{"compound": "RhCaGe2", "space_group": "Cmcm", "method": "r2SCAN", "average Bader volume per Ca atom [Å³]": 14.1, "average Bader volume per Rh atom [Å³]": 21.8, "average Bader volume per Ge atom [Å³]": 21.6}
{"compound": "RbTlThCl6", "space_group": "P-31c", "method": "r2SCAN+rVV10", "average Bader volume per Rb atom [Å³]": 29.0, "average Bader volume per Tl atom [Å³]": 33.5, "average Bader volume per Th atom [Å³]": 20.1, "average Bader volume per Cl atom [Å³]": 36.0}
{"compound": "TaV2O6", "space_group": "P1", "method": "r2SCAN+U", "average Bader volume per Ta atom [Å³]": 10.0, "average Bader volume per V atom [Å³]": 7.6, "average Bader volume per O atom [Å³]": 12.9}
{"compound": "AlZnCuNi", "space_group": "F-43m", "method": "r2SCAN", "average Bader volume per Ni atom [Å³]": 15.4, "average Bader volume per Cu atom [Å³]": 14.3, "average Bader volume per Zn atom [Å³]": 11.8, "average Bader volume per Al atom [Å³]": 6.9}
{"compound": "CoAc2TlO6", "space_group": "P4mm", "method": "r2SCAN+U", "average Bader volume per Tl atom [Å³]": 16.3, "average Bader volume per Co atom [Å³]": 8.7, "average Bader volume per Ac atom [Å³]": 22.8, "average Bader volume per O atom [Å³]": 13.9}
{"compound": "Zn17ScY", "space_group": "R3m", "method": "r2SCAN", "average Bader volume per Y atom [Å³]": 16.2, "average Bader volume per Sc atom [Å³]": 13.0, "average Bader volume per Zn atom [Å³]": 15.2}
{"compound": "Ba2Zn6Sn3", "space_group": "P-62m", "method": "r2SCAN", "average Bader volume per Ba atom [Å³]": 27.6, "average Bader volume per Zn atom [Å³]": 20.3, "average Bader volume per Sn atom [Å³]": 31.1}
{"compound": "YSrBS4", "space_group": "P2_1/m", "method": "r2SCAN", "average Bader volume per Sr atom [Å³]": 18.8, "average Bader volume per Y atom [Å³]": 14.4, "average Bader volume per B atom [Å³]": 3.7, "average Bader volume per S atom [Å³]": 27.5}
{"compound": "CdPdGd", "space_group": "P-62m", "method": "r2SCAN", "average Bader volume per Gd atom [Å³]": 18.7, "average Bader volume per Pd atom [Å³]": 24.8, "average Bader volume per Cd atom [Å³]": 22.5}
{"compound": "Al3Au8Sr3", "space_group": "C2/m", "method": "r2SCAN", "average Bader volume per Sr atom [Å³]": 18.0, "average Bader volume per Au atom [Å³]": 28.1, "average Bader volume per Al atom [Å³]": 8.4}
{"compound": "SnZrO4", "space_group": "Cmmm", "method": "r2SCAN", "average Bader volume per Zr atom [Å³]": 10.1, "average Bader volume per Sn atom [Å³]": 10.1, "average Bader volume per O atom [Å³]": 13.8}
{"compound": "Al3Mo2Nb4C3", "space_group": "C2/c", "method": "r2SCAN", "average Bader volume per Nb atom [Å³]": 14.4, "average Bader volume per Mo atom [Å³]": 16.6, "average Bader volume per Al atom [Å³]": 15.8, "average Bader volume per C atom [Å³]": 10.2}
{"compound": "Pd15MnTi4", "space_group": "P4/mmm", "method": "r2SCAN", "average Bader volume per Ti atom [Å³]": 9.6, "average Bader volume per Mn atom [Å³]": 11.2, "average Bader volume per Pd atom [Å³]": 16.4}
{"compound": "InIrGd", "space_group": "P-62m", "method": "r2SCAN", "average Bader volume per Gd atom [Å³]": 17.3, "average Bader volume per Ir atom [Å³]": 27.2, "average Bader volume per In atom [Å³]": 20.1}
{"compound": "Sr2Pd3Zn6", "space_group": "P-62m", "method": "r2SCAN", "average Bader volume per Sr atom [Å³]": 18.6, "average Bader volume per Pd atom [Å³]": 24.9, "average Bader volume per Zn atom [Å³]": 17.3}
{"compound": "La2Rh3PdAs4", "space_group": "P-4m2", "method": "r2SCAN", "average Bader volume per La atom [Å³]": 20.9, "average Bader volume per Rh atom [Å³]": 18.4, "average Bader volume per Pd atom [Å³]": 18.4, "average Bader volume per As atom [Å³]": 18.3}
{"compound": "Y6CS2", "space_group": "C2/m", "method": "r2SCAN+rVV10", "average Bader volume per Y atom [Å³]": 24.7, "average Bader volume per C atom [Å³]": 21.7, "average Bader volume per S atom [Å³]": 27.2}
{"compound": "In3NaCl4", "space_group": "Pmn2_1", "method": "r2SCAN+rVV10", "average Bader volume per Na atom [Å³]": 10.5, "average Bader volume per In atom [Å³]": 31.1, "average Bader volume per Cl atom [Å³]": 34.5}
{"compound": "Ga2IrRhCa", "space_group": "P4/nmm", "method": "r2SCAN", "average Bader volume per Ca atom [Å³]": 13.4, "average Bader volume per Rh atom [Å³]": 21.0, "average Bader volume per Ir atom [Å³]": 27.2, "average Bader volume per Ga atom [Å³]": 14.5}
{"compound": "ErP5O14", "space_group": "C2/c", "method": "r2SCAN", "average Bader volume per Er atom [Å³]": 12.1, "average Bader volume per P atom [Å³]": 2.9, "average Bader volume per O atom [Å³]": 16.0}
{"compound": "Ga3TiZr4", "space_group": "Pmm2", "method": "r2SCAN", "average Bader volume per Zr atom [Å³]": 17.7, "average Bader volume per Ti atom [Å³]": 18.4, "average Bader volume per Ga atom [Å³]": 22.6}
{"compound": "MoK2As2O9", "space_group": "P2_1/c", "method": "r2SCAN", "average Bader volume per K atom [Å³]": 20.7, "average Bader volume per Mo atom [Å³]": 8.9, "average Bader volume per As atom [Å³]": 7.8, "average Bader volume per O atom [Å³]": 17.0}
{"compound": "FrTi3F9", "space_group": "C2/m", "method": "r2SCAN+U", "average Bader volume per Fr atom [Å³]": 38.4, "average Bader volume per Ti atom [Å³]": 8.8, "average Bader volume per F atom [Å³]": 15.4}
{"compound": "PtTb7I12", "space_group": "R-3", "method": "r2SCAN+rVV10", "average Bader volume per Tb atom [Å³]": 18.7, "average Bader volume per Pt atom [Å³]": 38.3, "average Bader volume per I atom [Å³]": 46.5}
{"compound": "Sn4Rh2Mg", "space_group": "R-3m", "method": "r2SCAN", "average Bader volume per Mg atom [Å³]": 7.4, "average Bader volume per Rh atom [Å³]": 22.5, "average Bader volume per Sn atom [Å³]": 25.2}
{"compound": "AgCeAsO", "space_group": "P4/nmm", "method": "r2SCAN", "average Bader volume per Ce atom [Å³]": 17.6, "average Bader volume per Ag atom [Å³]": 18.0, "average Bader volume per As atom [Å³]": 23.9, "average Bader volume per O atom [Å³]": 11.7}
{"compound": "YScPdAu", "space_group": "Amm2", "method": "r2SCAN", "average Bader volume per Y atom [Å³]": 15.4, "average Bader volume per Sc atom [Å³]": 12.2, "average Bader volume per Pd atom [Å³]": 27.7, "average Bader volume per Au atom [Å³]": 29.7}
{"compound": "Ga3Nb7", "space_group": "C2/m", "method": "r2SCAN", "average Bader volume per Nb atom [Å³]": 16.8, "average Bader volume per Ga atom [Å³]": 17.7}
{"compound": "Sn3Mg2Ca", "space_group": "Cmmm", "method": "r2SCAN", "average Bader volume per Ca atom [Å³]": 14.3, "average Bader volume per Mg atom [Å³]": 8.7, "average Bader volume per Sn atom [Å³]": 38.8}
{"compound": "Al2PdBa", "space_group": "Cmcm", "method": "r2SCAN", "average Bader volume per Ba atom [Å³]": 29.4, "average Bader volume per Pd atom [Å³]": 33.7, "average Bader volume per Al atom [Å³]": 17.8}
{"compound": "inverse perovskite PbBa3O", "method": "r2SCAN+rVV10", "average Bader volume per Ba atom [Å³]": 29.2, "average Bader volume per Pb atom [Å³]": 58.2, "average Bader volume per O atom [Å³]": 16.3}
{"compound": "BiTlRb2Br6", "space_group": "P2_1/c", "method": "r2SCAN+rVV10", "average Bader volume per Rb atom [Å³]": 29.4, "average Bader volume per Tl atom [Å³]": 31.7, "average Bader volume per Bi atom [Å³]": 21.9, "average Bader volume per Br atom [Å³]": 42.8}